Simulation summary

r2SCAN meta-GGA run on Ca2Pd4Si3 (Cmce) finished: hyperbolic spectral bandwidth Δ(ħω) = 0.00 eV, interband ε_2 averaged over 800–2500 nm = 36
r2SCAN meta-GGA run on La2ScRh4Ge3 (P-4m2) finished: elastic constant C11 = 184 GPa, elastic constant C12 = 105 GPa, elastic constant C13 = 104 GPa, elastic constant C33 = 176 GPa, elastic constant C44 = 37.3 GPa, elastic constant C66 = 60.3 GPa
r2SCAN meta-GGA run on CaPd4Au8 (I4/mmm) finished: ε_2 at 3 eV excluding the intraband (Drude) term = 11, ε_2 at 5 eV excluding the intraband (Drude) term = 4.6
r2SCAN meta-GGA run on TiTaN2 (R-3m), (10-14) slab (remark: on (10−14), C next to Ta, H to N and Ta) finished: DFT-r2SCAN reaction barrier for CH4 dissociation starting from the free molecule and clean surface = 1.12 eV, ΔE‡_diss(CH4*, r²SCAN) = 1.26 eV, r²SCAN transition state energy for dissociative chemisorption of CH4 = 1.12 eV
r2SCAN+rVV10 run on Ba2IrCuN (P4/mmm) finished: mean Bader atomic volume of barium = 26.4 Å3, mean Bader atomic volume of iridium = 27.7 Å3, mean Bader atomic volume of copper = 29.3 Å3, mean Bader atomic volume of nitrogen = 11.9 Å3
PET-OMAD-S (machine-learned potential) run on Cs3RbTe4 (Pm) finished: shear modulus (VRH average) = 8.66 GPa, Hill-averaged Young's modulus = 21.33 GPa, max. Γ phonon freq. (computed cell) = 167.3 cm^-1, ΔH_mix relative to CsTe (Pbam) and RbTe (Pbam) = 3.505 meV/atom, ν_VRH = 0.232, isotropic aggregate V_P = 2.231 km s⁻¹
DFT (PBEsol) run on Ca2AlF8 (C2/m), sheared by +1.5% between the [100] and [010] axes finished: lowest zone-center optical phonon frequency (negative if imaginary) = 99.76 cm^-1
r2SCAN meta-GGA run on Pr5Sn3 (P63/mcm), (11-22) slab finished: γ_surf = 0.86 J/m²
HSE06 hybrid DFT run on ferroelectric LiTaO3 (R3c) finished: calculated minimum vertical band gap = 5.393 eV [measured: smallest direct gap 4.9 eV (298 K)]
r2SCAN meta-GGA run on Y4N2Te2S (C2/m) finished: elastic shear modulus = 36.2 GPa, Young's modulus E = 92.1 GPa, Poisson ratio = 0.27, density = 5.10 g/cm³, B = 64.7 GPa, universal anisotropy index A^U = 1.4
r2SCAN meta-GGA run on RbClO4 (Pnma) (remark: without LO-TO splitting) finished: ω_max(Γ) = 1187 cm^-1
r2SCAN meta-GGA run on In5GaP4Sb2 (C222), +1% uniaxial strain along [010], other dimensions held finished: calculated bandgap = 0.30 eV
r2SCAN meta-GGA run on NbPtCu4 (F-43m) finished: partial DOS of Nb 4d states at E_F per eV and Nb atom = 1.38, partial DOS of Pt 5d states at E_F per eV and Pt atom = 0.44, partial DOS of Cu 3d states at E_F per eV and Cu atom = 0.16
r2SCAN meta-GGA run on rock-salt PaAs finished: wavelength of the dip in R(λ) = 600 nm, reflectivity at the dip wavelength = 25 %
r2SCAN meta-GGA run on ZnBeSe2 (Pmn21) finished: B = 71.4 GPa
r2SCAN meta-GGA run on Mg2Ag7Al2 (Imm2) finished: ε′(633 nm) = -13, absorptive part ε_2 of the complex permittivity for 633 nm light = 21